Calculated properties

According to HSE, CaHfF6 (Cmme, #67) has a computed band gap of 9.53 eV. According to r²SCAN+rVV10, Ag2HgSiSe3S (Cm, #8) has an energy of formation of -0.32 eV/atom. According to GGA-PBEsol, MgVMo3N6 (P-6c2) has a net moment of 0.09 μB/atom. At the HSE level, a (001)-oriented surface of Zr6NbRh5 (Immm, #71) (20.6 Å slab) shows a work function of 4.01 eV. According to r²SCAN+U, Fe2BP3O12 (P63/m, #176) has a mean spins with what they induce (Fe) of 5 μB. At the r²SCAN level, Ba2B2O5 (barium pyroborate) (Immm, #71) shows a quadrupole coupling size (B) of 2.47 MHz and a highest NQR line (B) of 1.28 MHz. At the HSE level, ZnGaPS (R3m, #160) shows a least vertical distance from the electrons' band to the next, near its edge, in HSE06, up to 5 eV of 0.21 eV. At the r²SCAN level, Ir2ZnB (Cmcm) shows a shear modulus of 94.7 GPa, a Young's modulus of 252 GPa, a Poisson ratio of 0.33, a density of 15.7 g/cm³, a hydrostatic bulk modulus of 240 GPa and a universal anisotropy index of 1.1. At the PBEsol+DMFT at 600 K with a fixed double counting level, Mg4Hf2TaV2N9 (C2/m, #12) (double counting: fixed, bands: pbesol, kelvin: 600) shows a magnetic ions' share of the states at the poorer edge of the gap by DMFT, taken as 0 if there is no gap or a wide band sets it of 0.00 %. According to GW (G₀W₀@r²SCAN), MnNbF6 (Fm-3m, #225) has a computed least direct gap of 3.64 eV, a computed band gap with spin-orbit coupling of 3.57 eV, a quasiparticle weight at valence top of 0.78 and a quasiparticle weight at conduction bottom of 0.78. According to r²SCAN, Zr4GaAl (P4/mcc) has an electrons per atom (filled shells, Zr 4d) of 3.0, a band centre from the Fermi level (filled shells, Zr 4d) of -1.03 eV, an electrons per atom (filled shells, Ga 4s) of 1.1, a band centre from the Fermi level (filled shells, Ga 4s) of -6.29 eV, an electrons per atom (filled shells, Ga 4p) of 2.5 and a band centre from the Fermi level (filled shells, Ga 4p) of -1.95 eV. According to r²SCAN, ZrFe4Ag (F-43m, #216) has an interband ε2 (3 eV) of 13 and an interband ε2 (5 eV) of 7.8. At the r²SCAN level, Ta2Pd (Fmmm, #69) shows an electrons per atom (filled shells, Ta 5d) of 4.0, a band centre from the Fermi level (filled shells, Ta 5d) of -2.12 eV, an electrons per atom (filled shells, Pd 4d) of 9.2 and a band centre from the Fermi level (filled shells, Pd 4d) of -3.67 eV. At the HSE level, neutral antisite Zn on the Te sublattice (ZnTe) (site 4 of 8) in Hg5Zn3Te8 (P1, #1) (supercell size: 32 atoms) shows a computed gap between filled and empty levels of 0.000 eV. According to r²SCAN, LaPd8Cu4 (I4/mmm, #139) has a volume of 15.2 Å³/atom. According to r²SCAN and r²SCAN+rVV10, AuS (gold monosulfide) (C2/m, #12) has a highest polar longitudinal frequency of 346 cm-1.